Calculated properties

Nb₈TlC₄ (C2/m) by r²SCAN -> phonon-limited resistivity at 300 K along the best direction 43.65 μΩ cm